First-principles data

compound  symmetry  theory  result
Ti7Ge  P-6m2, no. 187  DFT (r2SCAN)  unit cell volume 133.2 Å³; number of atoms in the cell 8
CaMgCu  I4mm  TM  unit cell volume (6 atoms) 129.6 Å³
YRu2Cd3  P6/mmm  r²SCAN+D3(BJ)  unit cell volume 117.4 Å³; number of atoms in the cell 6
inverse perovskite barium lithium fluoride  -  PET-MAD-S 1.6 (machine-learned potential)  unit cell volume (5 atoms) 63.15 Å³; volume per atom 12.63 Å³
CrNi6Ag  P4/mmm, no. 123  DFT (r2SCAN)  unit cell volume 92.32 Å³; number of atoms in the cell 8
VCr3Ga2C2  P3m1, no. 156  DFT (r2SCAN)  unit cell volume (8 atoms) 91.84 Å³
La2RuCu3  R-3m  SCAN  unit cell volume (hexagonal axes) 322.5 Å³; number of formula units Z 3
GeC2Si3N8  Pm, no. 6  DFT (r2SCAN)  unit cell volume (14 atoms) 129.6 Å³